First-principles data

| compound | symmetry | functional | remark | result |
|---|---|---|---|---|
| Ga8ZrGe3Br32 | C2/m | HSE06+D3 | - | unit cell volume (88 atoms) 2744 Å³ |
| Sc8Fe2Rh intermetallic | C2/m | DFT (r2SCAN) | - | unit-cell volume 451.9 Å³; number of formula units Z 2 |
| Ta2Ru2GaAl intermetallic | Amm2 | DFT (r2SCAN) | - | cell volume (12 atoms) 181.5 Å³ |
| Ir3Zn intermetallic | Cmmm | mBEEF | - | cell volume V 108.7 Å³; number of formula units Z 2; volume per atom 13.59 Å³ |
| TbSnAs (terbium tin arsenide) | P-6m2 | MACE-MPA-0 (machine-learned potential) | - | volume of the unit cell (3 atoms) 74.23 Å³ |
| hcp Al | - | OFR2 | doubtful: the k-mesh, or the interpolation on it, may be too coarse | cell volume 31.87 Å³; number of atoms in the cell 2; volume per atom 15.94 Å³ |
| KNi2Se2 (potassium nickel selenide) | I4/mmm | DFT (r2SCAN) | - | unit cell volume 199.3 Å³; number of formula units Z 2 |
| ScSbTe | P4/nmm | vdW-DF-cx | - | volume of the conventional unit cell (6 atoms) 148.6 Å³ |